Simulation summary

Q: What does r2SCAN give for CuSc$_{2}$B$_{4}$O$_{10}$ [No. 14] (T = 600 K)?
A: The frequency at 50% cumulative lattice thermal conductivity for 100 nm grains is 126 cm-1 and the frequency at 90% cumulative lattice thermal conductivity for 100 nm grains is 812 cm-1.